1. a-SiO₂/largely crystalline HfO₂ stack with a dipole layer of 75% Ho/25% U oxide: r2SCAN with HSE06's opening (remark: a learned potential made the glass; 4f levels left out) computed slab gap 2.969 eV